First-principles data

Crystal & Symmetry & Functional & Result \\
\hline
PdCuAu2 & P4/mmm & r2SCAN & E$_{hull}$ 13 meV atom⁻¹; E$_{coh}$ 3.81 eV per atom; D(E$_F$) 0.27 per eV per atom; Sommerfeld constant without mass enhancement 2.52 mJ/(mol K²); ρ$_{calc}$ 15.26 g/cc; formation enthalpy with spin-orbit coupling -0.113 eV per atom \\
Ba2MgAu6Al & R-3m & r2SCAN & E$_{hull}$ 83 meV atom⁻¹; E$_{coh}$ 3.63 eV per atom; D(E$_F$) 0.40 per eV per atom; Sommerfeld constant without mass enhancement 9.5 mJ/(mol K²); ρ$_{calc}$ 9.97 g/cc; formation enthalpy with spin-orbit coupling -0.636 eV per atom \\
CuCrO$_3$ & C2/m & r²SCAN+U & E$_{hull}$ 72 meV atom⁻¹; D(E$_F$) 0.39 per eV per atom; Sommerfeld constant without mass enhancement 4.65 mJ/(mol K²); ρ$_{calc}$ 5.52 g/cc \\
Ca$_3$InO & P6$_3$/mmc & r2SCAN & E$_{hull}$ 22 meV atom⁻¹; E$_{coh}$ 3.85 eV per atom; D(E$_F$) 0.35 per eV per atom; Sommerfeld constant without mass enhancement 4.15 mJ/(mol K²); ρ$_{calc}$ 3.49 g/cc \\
BaEuAu$_2$ & Pmn2$_1$ & r2SCAN & E$_{hull}$ 14 meV atom⁻¹; E$_{coh}$ 3.58 eV per atom; D(E$_F$) 0.66 per eV per atom; Sommerfeld constant without mass enhancement 6.24 mJ/(mol K²); ρ$_{calc}$ 9.40 g/cc; formation enthalpy with spin-orbit coupling -0.815 eV per atom \\
Hf$_5$VRu$_4$ & P4/mmm & r2SCAN & E$_{hull}$ 0.0 meV atom⁻¹; E$_{coh}$ 6.87 eV per atom; D(E$_F$) 0.20 per eV per atom; Sommerfeld constant without mass enhancement 4.8 mJ/(mol K²); ρ$_{calc}$ 13 g/cc; formation enthalpy with spin-orbit coupling -0.718 eV per atom \\
CaMg9Pd3 & C2/m & r2SCAN & E$_{hull}$ 38 meV atom⁻¹; E$_{coh}$ 2.66 eV per atom; D(E$_F$) 0.40 per eV per atom; Sommerfeld constant without mass enhancement 12.2 mJ/(mol K²); ρ$_{calc}$ 3.64 g/cc \\
LaY$_2$Fe$_9$ & R$\bar{3}$m & r2SCAN & E$_{hull}$ 90 meV atom⁻¹; E$_{coh}$ 4.44 eV per atom; D(E$_F$) 0.88 per eV per atom; Sommerfeld constant without mass enhancement 25.0 mJ/(mol K²); ρ$_{calc}$ 7.01 g/cc \\